First-principles data

Zr3Mn2In3 (space group P-62m); r2SCAN; conventional cell volume (8 atoms) 162.8 Å³; volume per atom 20.35 Å³